We ran HSEsol on MnFe4Ni3 (space group Pmm2) (remark: doubtful: the cell isn't fully relaxed) and found that its cell volume V is 95.11 Å³, its number of formula units Z is 1 and its volume per atom is 11.89 Å³.
When Au3K3Br8 (space group C2/c, No. 15) is calculated with r²SCAN+rVV10, the cell volume V (56 atoms) is 1693 Å³.
We ran PBEsol on BaCdAsH (space group P4/nmm) and found that its cell volume V (Z = 2) is 176.2 Å³.
We ran PBE on Ga7Ni3Pr2Si2 (space group Cmcm, No. 63) and found that its cell volume V (56 atoms) is 938.0 Å³.
We ran r2SCAN on β-YDS (space group C2/m, No. 12) and found that its cell volume V (22 atoms) is 286.7 Å³ and its volume per atom is 13.03 Å³.
We ran r2SCAN on cubic CsCdCl3 (space group Pm-3m) and found that its cell volume V (5 atoms) is 145.5 Å³.
We ran r2SCAN on K4NaPu3O8 (space group R-3m) and found that its cell volume V (hexagonal axes) is 799.7 Å³ and its number of atoms in the cell is 48.
When IrMnSi (space group Pnma, No. 62) is calculated with PBEsol, the cell volume V is 162.2 Å³ and the number of formula units Z is 4.
We ran PBEsol on CuIr (space group P4/mmm, No. 123) and found that its cell volume V is 25.83 Å³ and its number of atoms in the cell is 2.
When AlZn (space group R-3m, No. 166) is calculated with r²SCAN+D3(BJ)-ATM, the cell volume V (hexagonal axes, 12 atoms) is 180.3 Å³.
We ran r²SCAN+rVV10 on Sn2AuSiAs3 (space group Pc, No. 7) and found that its cell volume V (70 atoms) is 1618 Å³.
When Ti2MgO4 spinel (space group Fd-3m, No. 227) is calculated with HSEsol, the cell volume V is 588.5 Å³ and the number of atoms in the cell is 56.
When TlBaSe6I (space group P-6m2, No. 187) is calculated with r2SCAN, the cell volume V is 329.2 Å³ and the number of atoms in the cell is 9.
We ran rev-vdW-DF2 on ReWS2Te2 (space group P-6m2, No. 187) and found that its cell volume V is 127.6 Å³, its number of formula units Z is 1 and its volume per atom is 21.27 Å³.
We ran r2SCAN on LiAg3O2 (space group Ibam) and found that its cell volume V (24 atoms) is 335.5 Å³.
When dicalcium nitride hydride (space group P-3m1, No. 164) is calculated with PBEsol, the cell volume V is 63.54 Å³ and the number of formula units Z is 1.